tetragonal AsLa<sub>2</sub>O<sub>8</sub>V (I-4m2) was studied in PBEsol, where its highest zone-centre vibration of the computed cell equals 866.4 cm⁻¹, its energy of mixing from LaVO4 and LaAsO4 in the I41/amd structure equals -0.501 meV/atom, its shear modulus (Hill average) equals 35.66 GPa, its Young's modulus (Hill average) equals 97.00 GPa, its Poisson's ratio (Hill average) equals 0.360 and its longitudinal speed of sound in a polycrystal equals 5.762 km/s.

Within r2SCAN, monoclinic F<sub>6</sub>K<sub>2</sub>NpRb (P2<sub>1</sub>/c) is found to have a sizes of spin moments (with spin-orbit coupling, Np) of 3.30 μB and a net spin moment (with spin-orbit coupling) of 3.88 μB per formula unit.

Within r2SCAN, hexagonal AlB<sub>4</sub>Ti (P6/mmm) is found to have a density of 3.84 g/cm³, an energy above competing phases of 71 meV/atom, a cohesive energy of 6.03 eV/atom and a states at Fermi level of 0.28 per eV per atom.

tetragonal TaW<sub>2</sub> (I4/mmm) was studied in r2SCAN, where its shear modulus equals 128 GPa, its Young's modulus equals 334 GPa, its Poisson ratio equals 0.30, its density equals 18.4 g/cm³, its hydrostatic bulk modulus equals 280 GPa and its universal anisotropy index equals 0.04.

Within r2SCAN, orthorhombic Co<sub>5</sub>Fe<sub>3</sub> (Cmmm) is found to have a nearest neighbours (Fe–Co) of 2.44 Å and a nearest neighbours (Co–Co) of 2.45 Å.

Within HSE06, monoclinic C<sub>3</sub>La<sub>2</sub>N<sub>6</sub> (C2/m) is found to have a calculated least direct gap of 3.85 eV, a calculated band gap with spin-orbit coupling of 3.83 eV, a density of 4.01 g/cm³ and an energy above competing phases of -297 meV/atom.

Within HSEsol, orthorhombic CsHgS<sub>2</sub>ScSe (Cmcm) is found to have a formation energy of -1.3 eV per atom.

Within r2SCAN+rVV10, a (122) slab of orthorhombic ordered CdTe<sub>0.25</sub>Se<sub>0.75</sub> (Pmm2) is found to have a surface energy of 0.4 J/m².

rhombohedral In<sub>2</sub>Zn<sub>17</sub> (R-3m) was studied in r2SCAN, where its interband ε2 (0.5 eV) equals 232, its interband ε2 (0.75 eV) equals 119, its interband ε2 (1 eV) equals 77, its interband ε2 (1.25 eV) equals 61, its interband ε2 (1.5 eV) equals 41 and its interband ε2 (2 eV) equals 24.

Within HSE06, Cu vacancy in La3CuO2S3 (Pnma) (remark: further charges may be stable) is found to have a transition level above valence band (0/-1) of 0.02 eV and a transition level below conduction band (0/-1) of 1.81 eV.

cubic BaCuZn<sub>3</sub> (Pm-3m) was studied in MACE-MPA-0 (machine-learned potential), where its shear modulus (Hill average) equals 20.19 GPa, its Young's modulus (Hill average) equals 51.74 GPa, its elastic constant C11 equals 97.47 GPa, its elastic constant C12 equals 10.41 GPa, its elastic constant C44 equals 11.38 GPa and its Poisson's ratio (Hill average) equals 0.281.

Tin incorporated on the indium sublattice in cubic InIrMgZr (F-43m) was studied in DD-RSH-CAM, where its transition level above valence band (+1/0) equals 0.90 eV and its transition level below conduction band (+1/0) equals 0.01 eV.

monoclinic CsInTe<sub>2</sub> (C2/c) was studied in r2SCAN+rVV10, where its electron mass (at 5° from c) equals 0.45 m_e and its electron mass (across that direction) equals 0.22 m_e.

Ta2MoSi2 (P4/mbm) was studied in r2SCAN, where its formation energy equals -0.5 eV per atom.

rhombohedral Pd<sub>6</sub>PtSn<sub>12</sub> (R-3) was studied in r2SCAN, where its states at the Fermi level equals 0.37 per eV per atom.

rhombohedral Ca<sub>4</sub>HfN<sub>8</sub>Ta<sub>3</sub> (R-3m) was studied in r2SCAN, where its wavelength (dip in reflectance) equals 550 nm and its reflectance (dip in reflectance) equals 15 %.

Within r2SCAN, TiMnPtGa (F-43m) is found to have a wavelength (dip in reflectance) of 700 nm and a reflectance (dip in reflectance) of 50 %.

triclinic C<sub>16</sub>H<sub>18</sub>CuN<sub>4</sub>O<sub>12</sub> (P-1) was studied in r2SCAN+rVV10, where its distance to the next valence band of its spin equals 1.00 eV and its distance to the valence top of the other spin equals 0.36 eV.

Within r2SCAN, orthorhombic CrIrRhW (Pmmm) is found to have a field gradient Vzz (W) of 4.72 ×10²¹ V/m², a field gradient Vzz (Cr) of -0.62 ×10²¹ V/m², a quadrupole coupling size (Cr) of 2.23 MHz and a highest NQR line (Cr) of 1.14 MHz.

Within r2SCAN, tetragonal Au<sub>4</sub>CuSc<sub>5</sub> (P4/mmm) is found to have a mean Bader charge (Sc) of 1.62 e, a mean Bader charge (Cu) of -1.44 e and a mean Bader charge (Au) of -1.67 e.

orthorhombic Ga<sub>2</sub>LaRh (Cmcm) was studied in r2SCAN, where its electrons per atom (filled shells, La 5d) equals 2.1, its band centre from the Fermi level (filled shells, La 5d) equals -2.83 eV, its electrons per atom (filled shells, La 4f) equals 0.2, its band centre from the Fermi level (filled shells, La 4f) equals -1.84 eV, its electrons per atom (filled shells, Rh 4d) equals 8.3 and its band centre from the Fermi level (filled shells, Rh 4d) equals -2.75 eV.

triclinic C<sub>8</sub>H<sub>3</sub>Cl<sub>3</sub>N<sub>2</sub>O<sub>2</sub> (P-1) was studied in r2SCAN+rVV10, where its mean Bader charge (C) equals 0.49 e, its mean Bader charge (H) equals 0.55 e, its mean Bader charge (O) equals -1.22 e, its mean Bader charge (N) equals -1.30 e and its mean Bader charge (Cl) equals -0.17 e.

A (102) slab of tetragonal Br<sub>5</sub>Sn<sub>2</sub>Tl (I4/mcm) (terminated by Sn over Br, from the bulk band edges) was studied in HSE06, where its surface electron affinity equals 3.5 eV.

Within SevenNet-0 (machine-learned potential), orthorhombic Nb<sub>4</sub>PbTa<sub>4</sub> (Imm2) is found to have a bulk modulus of 156 GPa.

Within isotropic Eliashberg theory in r2SCAN, Ti3VC4 (R-3m) (spin-orbit: if heavy) is found to have a superconducting temperature by isotropic Eliashberg theory of 2.4 K.

Within r2SCAN, a (012) slab of monoclinic CuLa<sub>3</sub>O<sub>6</sub> (P2/m) (terminated by O over O and LaO, from the bulk band edges) is found to have a surface ionization energy of 5.7 eV.

Holes in Cs2HfI6 (Fm-3m) was studied in r2SCAN + SOC, where its Seebeck coefficient at 600 K (doping 1e+18 per cm³) equals 713 μV/K, its Seebeck coefficient at 600 K (doping 1e+19 per cm³) equals 515 μV/K, its Seebeck coefficient at 600 K (doping 1e+20 per cm³) equals 322 μV/K and its Seebeck coefficient at 600 K (doping 1e+21 per cm³) equals 153 μV/K.

trigonal AlO<sub>6</sub>SbSn (P-31c) (absolute temperature 600 K) was studied in r2SCAN, where its lattice thermal conductivity (a) equals 10 W/(m K), its lattice thermal conductivity (b) equals 10 W/(m K) and its lattice thermal conductivity (c) equals 11 W/(m K).

tetragonal Au<sub>3</sub>Ga<sub>4</sub>PtY<sub>2</sub> (P-4m2) was studied in r2SCAN, where its interband ε2 (3 eV) equals 10 and its interband ε2 (5 eV) equals 6.7.

orthorhombic Ba<sub>2</sub>Nb<sub>2</sub>O<sub>7</sub> (Cmc2<sub>1</sub>) (absolute temperature 300 K) was studied in r2SCAN, where its median speed (heat carriers along the worst direction) equals 3.0 km/s and its median lifetime (heat carriers along the worst direction) equals 59 ps.

ZrAu9 (C2/m) was studied in r2SCAN, where its bulk modulus equals 153 GPa.

Within r2SCAN, orthorhombic Ge<sub>4</sub>Pt<sub>5</sub>Sr<sub>2</sub> (Fmmm) is found to have a quadrupole coupling size (Ge) of 40.4 MHz and a highest NQR line (Ge) of 6.58 MHz.